Computed values

1. tetragonal AgCu2SbTe4 [I-42m]: HSE unit-cell volume 476.6 Å³, number of formula units Z 2
2. N-phase NaNbO3: HSE cell volume (hexagonal axes, 30 atoms) 358.5 Å³, volume per atom 11.95 Å³